formula & space group & case & method & result & lab value \\
\hline
Ti$_4$Mn$_3$Ru intermetallic & Pmmm & under biaxial strain of -0.8% in the (001) plane & PBEsol+DMFT & Sommerfeld constant 22.384 mJ/(mol K²) & - \\
MgPdCuZn & F-43m & - & DFT (r2SCAN) & E above hull 54 meV/atom; cohesive energy 3.16 eV/atom; DOS at the Fermi level 0.31 per eV per atom; Sommerfeld constant without mass enhancement 2.88 mJ/(mol K²); crystal density 7.58 g/cc & - \\
CoZnSn intermetallic & - & (100) film, thickness ≈ 10 Å, indices referred to the ordered cell & PBEsol+DMFT & Sommerfeld constant 5.823 mJ/(mol K²) & - \\
Y3Ni2Cu & P4/mmm & - & PBEsol+DMFT & Sommerfeld constant 10.788 mJ/(mol K²) & - \\
WCu intermetallic & P$\bar{1}$ & - & PET-MAD, harmonic, on a structure that the potential relaxed and DFT didn't & MLIP ratio of the top to the bottom of the first phonon gap (1 if gapless) 1.05; vibrational zero-point energy calculated with a machine learning force field 28.8 meV/atom; vibrational entropy at 298 K by a learned potential 68.0 J/(mol K) & - \\
La$_5$Sn$_3$I (lanthanum tin iodide) & P6$_3$/mcm & - & DFT (r2SCAN) & E above hull 0.0 meV/atom; cohesive energy 4.43 eV/atom; DOS at the Fermi level 0.41 per eV per atom; Sommerfeld constant without mass enhancement 8.82 mJ/(mol K²); crystal density 6.57 g/cc; formation enthalpy with spin-orbit coupling -1.023 eV/atom & - \\
WPt$_3$ intermetallic & Pmmn & - & DFT (r2SCAN) & E above hull 15 meV/atom; cohesive energy 6.54 eV/atom; DOS at the Fermi level 0.60 per eV per atom; Sommerfeld constant without mass enhancement 5.64 mJ/(mol K²); crystal density 20.98 g/cc; formation enthalpy with spin-orbit coupling -0.262 eV/atom & - \\
Ta2Co & I4/mcm & - & PBEsol+DMFT & Sommerfeld constant 6.054 mJ/(mol K²) & - \\
Y$_5$In intermetallic & Cmmm & - & DFT (r2SCAN) & E above hull 66 meV/atom; cohesive energy 4.01 eV/atom; DOS at the Fermi level 1.02 per eV per atom; Sommerfeld constant without mass enhancement 14.46 mJ/(mol K²); crystal density 5.06 g/cc & - \\
Y$_3$Fe$_4$B$_4$H$_2$ & I4/mmm & double counting: fixed, bands: pbesol, kelvin: 600 & PBEsol+DMFT at 600 K with a fixed double counting & DMFT magnetic-ion character of the band-edge states (lesser of the two edge values, 0 if there is no gap or a broad band defines it) 0.00 %; electronic heat capacity coefficient by DMFT 62 mJ/(mol K²) & - \\
ScPtZn$_4$ intermetallic & Pmma & - & DFT (r2SCAN) & E above hull 84 meV/atom; cohesive energy 3.06 eV/atom; DOS at the Fermi level 0.40 per eV per atom; Sommerfeld constant without mass enhancement 5.64 mJ/(mol K²); crystal density 8.46 g/cc; formation enthalpy with spin-orbit coupling -0.451 eV/atom & - \\
sanmartinite (ZnWO$_4$) & - & - & r2SCAN, harmonic, at constant volume & isochoric heat capacity at 298 K from r2SCAN harmonic lattice dynamics 111.6 J/(mol K) & heat capacity 30 cal/(mol K) (298 K) \\
Bi2Te3-type In2Te3 & R-3m & - & r2SCAN+rVV10 & E above hull 50 meV/atom; cohesive energy 2.93 eV/atom; DOS at the Fermi level 0.22 per eV per atom; Sommerfeld constant without mass enhancement 2.55 mJ/(mol K²); crystal density 6.57 g/cc; formation enthalpy with spin-orbit coupling -0.369 eV/atom & In2Te3 (F-43m): cohesive energy 2.72 eV per atom (heats of formation), formation enthalpy -47 kcal/mol, or -0.408 eV/atom (298 K); In2Te3 (sphalerite, F-43m): density 5.8 g/cm³ (high-temperature form) \\
SrPdPtSn$_2$ intermetallic & I$\bar{4}$m2 & - & DFT (r2SCAN) & E above hull 64 meV/atom; cohesive energy 4.37 eV/atom; DOS at the Fermi level 0.49 per eV per atom; Sommerfeld constant without mass enhancement 5.85 mJ/(mol K²); crystal density 8.71 g/cc; formation enthalpy with spin-orbit coupling -0.729 eV/atom & - \\
NaAm$_2$S$_3$ (sodium americium sulfide) & Immm & - & DFT (r2SCAN) & E above hull 0.0 meV/atom; cohesive energy 4.45 eV/atom; DOS at the Fermi level 0.71 per eV per atom; Sommerfeld constant without mass enhancement 10.08 mJ/(mol K²); crystal density 6.99 g/cc; formation enthalpy with spin-orbit coupling -2.046 eV/atom & - \\
Ba2NCl & R-3m & - & DFT-PBEsol & softest optical mode frequency at q = 0 (negative if unstable) 66.39 cm⁻¹; isotropically averaged linear thermal expansion coefficient (TEC) at 300 K 15.98 ppm/°C; linear thermal expansion coefficient perpendicular to the c axis at 300 K 16.53 ppm/°C; linear thermal expansion coefficient parallel to the c axis at 300 K 14.88 ppm/°C; thermodynamic Grüneisen parameter γ$_{th}$ at 300 K 1.483; C$_p$(300 K) 97.60 J/(mol K) & - \\